Calculated properties

compound & space group & method & result \\
\hline
Cu1 Sr1 & Cmcm & r²SCAN & atomic volume 28 Å^3/atom \\
Be2 Cu1 Ir1 & P4/mmm & r²SCAN & line resistivity at 8 nm linewidth and 300 K (square cross-section, r2SCAN) 19.4 uOhm cm \\